First-principles data

Q: What does r2SCAN+rVV10 with HSE06 band edges give for InOBr on Cu2WS4 (remark: this method failed a lab check: barrier for holes)?
A: The Ev(Cu2WS4) - Ev(InOBr) is 1.60 eV.

Task: estimate the r2SCAN+rVV10 with HSE06 band edges result for a PtS2/MoSTe van der Waals heterostructure (remark: this method failed a lab check: barrier for holes).
Answer: Ev(MoSTe) - Ev(PtS2) 1.99 eV

Q: What does r2SCAN+rVV10 with HSE06 band edges give for a Mo0.5W0.5S2/PbFI van der Waals heterostructure (remark: this method failed a lab check: barrier for holes)?
A: The Ev(PbFI) - Ev(Mo0.5W0.5S2) is -0.896 eV.

Task: estimate the r2SCAN+rVV10 with HSE06 band edges result for a PtO2/WSi2N4 van der Waals heterostructure (remark: this method failed a lab check: barrier for holes).
Answer: Ev(WSi2N4) - Ev(PtO2) 2.527 eV

Q: What does r2SCAN+rVV10 with HSE06 band edges give for a WSeS/ZrSe2 van der Waals heterostructure (remark: this method failed a lab check: barrier for holes)?
A: The Ev(ZrSe2) - Ev(WSeS) is -0.0654 eV.